DFT results

Formula & Space group & Case & Theory & Result & experiment \\
\hline
GeLaPRu$_2$ & I4mm, #107 & - & PBEsol+DMFT & Sommerfeld coefficient 4.980 mJ/(mol K²) & - \\
B$_6$Sc$_2$Ti & P6/mmm, #191 & - & r²SCAN & ΔE$_{hull}$ 16 meV atom⁻¹; energy of cohesion 6.50 eV per atom; DOS at the Fermi level 0.27 per eV per atom; band value of the electronic specific heat coefficient 5.76 mJ/(mol K²); density 3.93 g/cm3 & - \\
MnPTa & Pnma, #62 & - & r²SCAN & vibrational contribution to the entropy at 50 K 5.1 J/(mol K); vibrational contribution to the entropy at 100 K 21.3 J/(mol K); vibrational contribution to the entropy at 200 K 53.4 J/(mol K); vibrational contribution to the entropy at 298 K 78.3 J/(mol K); vibrational contribution to the entropy at 600 K 126.9 J/(mol K); vibrational contribution to the entropy at 1000 K 164.4 J/(mol K) & - \\
SrMoPO2 & P4/mmm & at 16 GPa & PBEsol+DMFT & Sommerfeld coefficient 4.265 mJ/(mol K²) & - \\
Ir$_3$Zr$_5$ & P6$_3$/mcm, #193 & - & r²SCAN & vibrational contribution to the entropy at 50 K 40.0 J/(mol K); vibrational contribution to the entropy at 100 K 120.0 J/(mol K); vibrational contribution to the entropy at 200 K 237.6 J/(mol K); vibrational contribution to the entropy at 298 K 312.8 J/(mol K); vibrational contribution to the entropy at 600 K 449.6 J/(mol K); vibrational contribution to the entropy at 1000 K 550.4 J/(mol K) & - \\
PtSiY & I4$_1$md, #109 & - & r²SCAN & ΔE$_{hull}$ 13 meV atom⁻¹; energy of cohesion 6.10 eV per atom; DOS at the Fermi level 0.52 per eV per atom; band value of the electronic specific heat coefficient 3.66 mJ/(mol K²); density 8.62 g/cm3; formation enthalpy with spin-orbit coupling -1.275 eV per atom & - \\
La2AuGa & Amm2 & - & r²SCAN & ΔE$_{hull}$ 52 meV atom⁻¹; energy of cohesion 4.27 eV per atom; DOS at the Fermi level 0.79 per eV per atom; band value of the electronic specific heat coefficient 7.44 mJ/(mol K²); density 8.08 g/cm3; formation enthalpy with spin-orbit coupling -0.762 eV per atom & - \\
Ba$_2$C$_3$FLaO$_9$ & P2$_1$/m, #11 & - & r²SCAN & constant-volume heat capacity at 50 K 67 J/(mol K); constant-volume heat capacity at 100 K 155 J/(mol K); constant-volume heat capacity at 200 K 229 J/(mol K); constant-volume heat capacity at 298 K 267 J/(mol K); constant-volume heat capacity at 600 K 338 J/(mol K); constant-volume heat capacity at 1000 K 371 J/(mol K) & - \\
FeLaSi & P4/nmm, #129 & - & PBEsol+DMFT & Sommerfeld coefficient 8.895 mJ/(mol K²) & - \\
neodymium monotelluride (NdTe) & Fm$\bar{3}$m, #225 & - & r2SCAN+rVV10 & constant-volume heat capacity at 50 K 27.2 J/(mol K); constant-volume heat capacity at 100 K 41.4 J/(mol K); constant-volume heat capacity at 200 K 47.4 J/(mol K); constant-volume heat capacity at 298 K 48.8 J/(mol K); constant-volume heat capacity at 600 K 49.6 J/(mol K); constant-volume heat capacity at 1000 K 49.8 J/(mol K) & heat capacity = 11.995 cal/(mol K) (298 K) \\
Ni$_6$Si$_4$Zr & P$\bar{6}$m2, #187 & - & r²SCAN & ΔE$_{hull}$ 1 meV atom⁻¹; energy of cohesion 5.42 eV per atom; DOS at the Fermi level 0.70 per eV per atom; band value of the electronic specific heat coefficient 18.3 mJ/(mol K²); density 6.97 g/cm3 & - \\
CoGeTi & P$\bar{6}$2m, #189 & under an applied pressure of 10 GPa & PBEsol+DMFT & Sommerfeld coefficient 8.019 mJ/(mol K²) & - \\